At the G0W0 from r2SCAN level, Ca4Mg3H14 (P-62m) (gap: G0W0, wavelength: 589, thickness: 500) shows a calculated G0W0 band gap to which the spectrum is shifted of 5.56 eV.